First-principles data

trigonal MgAs₂O₆ in P3̄1m, #162 was studied in DFT-HSE06, where its volume of the unit cell (Z = 1) equals 89.37 Å³.
ZrCo3B2 in P6/mmm was studied in SevenNet-l3i5 (machine-learned potential), where its unit cell volume equals 62.37 Å³ and its number of atoms in the cell equals 6.
monoclinic Cu₂HfO₅ (copper hafnium oxide) in P2₁, #4 was studied in r²SCAN+U, where its volume of the conventional unit cell equals 171.2 Å³ and its number of atoms in the cell equals 16.
Within revPBE, CuCrO2 in R-3m is found to have a unit cell volume (hexagonal axes) of 135.8 Å³ and a number of formula units Z of 3.